{"compound": "NiCoCaAs2", "space_group": "I-4m2", "method": "AM05", "volume of the conventional unit cell (10 atoms) [Å³]": 160.8, "volume per atom [Å³]": 16.08}
{"compound": "MnRhTiS4", "space_group": "Cm", "method": "r2SCAN", "volume of the conventional unit cell (14 atoms) [Å³]": 241.1}
{"compound": "CaC2S2O6F6", "space_group": "R-3", "method": "r2SCAN+rVV10", "volume of the conventional unit cell (hexagonal axes) [Å³]": 740.5, "number of atoms in the cell": 51}
{"compound": "TiCu3Cs2F12", "space_group": "P2_1/c", "method": "r2SCAN", "volume of the conventional unit cell [Å³]": 567.4, "number of atoms in the cell": 36}
{"compound": "alpha-GeSe", "method": "rev-vdW-DF2", "volume of the conventional unit cell [Å³]": 187.5, "number of formula units Z": 4, "volume per atom [Å³]": 23.44}
{"compound": "Ga3MoTi5", "space_group": "P6_3/mcm", "method": "r2SCAN", "volume of the conventional unit cell [Å³]": 283.5, "number of formula units Z": 2, "volume per atom [Å³]": 15.75}
{"compound": "InCuY2", "space_group": "Fm-3m", "method": "PBEsol", "volume of the conventional unit cell [Å³]": 372.5, "number of atoms in the cell": 16}
{"compound": "GaZn2Co2", "space_group": "P4/mbm", "method": "r2SCAN", "volume of the conventional unit cell [Å³]": 129.2, "number of formula units Z": 2}
{"compound": "Sn3BaO4", "space_group": "Cm", "method": "LDA", "volume of the conventional unit cell (16 atoms) [Å³]": 275.5}
{"compound": "AlRuTi", "space_group": "Amm2", "method": "SCAN", "volume of the conventional unit cell (Z = 8) [Å³]": 362.7}
{"compound": "ordered Hf0.5Zr0.5SSe", "space_group": "Pm", "method": "LDA", "volume of the conventional unit cell (6 atoms) [Å³]": 131.3}
{"compound": "RhBaSi2", "space_group": "R-3m", "method": "PET-OMAD-S (machine-learned potential)", "volume of the conventional unit cell (hexagonal axes, Z = 3) [Å³]": 254.5}
{"compound": "C19H16N2O2S", "space_group": "P-1", "method": "r2SCAN+rVV10", "volume of the conventional unit cell (Z = 2) [Å³]": 756.8}
{"compound": "Co3Ru3Sc2C2", "space_group": "P-4m2", "method": "r2SCAN", "volume of the conventional unit cell [Å³]": 121.4, "number of atoms in the cell": 10}
{"compound": "H2Se", "space_group": "P4_2nm", "method": "r2SCAN+D3(BJ)", "volume of the conventional unit cell [Å³]": 99.60, "number of formula units Z": 2, "volume per atom [Å³]": 16.60}
{"compound": "SbInO3", "space_group": "R3c", "method": "vdW-DF-cx", "volume of the conventional unit cell (hexagonal axes) [Å³]": 434.4, "number of atoms in the cell": 30}